Calculated properties

Ca3Si2O7 (P21/c) by r²SCAN shifted to the HSE06 gap → absorption threshold for vertical transitions at α = 1 μm⁻¹ 6.68 eV, calculated absorption threshold measured from the band-gap energy 0.51 eV, absorption threshold for vertical transitions at α = 10 μm⁻¹ 7.55 eV, direct contribution to the absorption coefficient at 589 nm 0.00 per μm, ideal solar cell efficiency for a 0.5 μm thick absorber with direct absorption only 0.0 %
ordered Mg₀.₂₅Cd₀.₂₅Zn₀.₅O (Cmmm) by EV93 → conduction-band effective mass 0.21 m_e
EuO₆PdTe (P312) by r2SCAN meta-GGA → absorption cross section per unit volume of a small sphere in water from 400 to 700 nm 3.6 μm²/μm³, absorption cross section per unit volume of a small sphere in water from 700 to 1350 nm 2.6 μm²/μm³
CaF₆LiPd (P4₂nm) by r2SCAN meta-GGA → ⟨V_Bader⟩(Li) 3.3 Å³, ⟨V_Bader⟩(Ca) 11.7 Å³, ⟨V_Bader⟩(Pd) 12.4 Å³, ⟨V_Bader⟩(F) 15.0 Å³
LuMoO4Cl (P-1), at 600 K by r2SCAN meta-GGA → upper cut-off frequency enclosing 50% of the integrated spectral thermal conductivity κ(ω) 45 cm^-1, upper cut-off frequency enclosing 90% of the integrated spectral thermal conductivity κ(ω) 292 cm^-1
CaGeIr₂Ti (I4̄m2) by optB88-vdW → DOS near E_F (about ±0.2 eV) 0.704 states/eV per atom
Mg₃NiSr (Pm3̄m) by r2SCAN meta-GGA → shear modulus of elasticity 21.0 GPa, Young's modulus of elasticity 53.7 GPa, Poisson coefficient 0.28, density 2.95 g/cm³, bulk modulus (K) 40.0 GPa, A_U 2.2
C₄Ta₃Ti(112̄0) surface (R3̄m), film thickness 4.7 Å by optPBE-vdW (remark: doubtful: it includes the strain energy of another functional's geometry) → specific surface energy 3.7 J m⁻²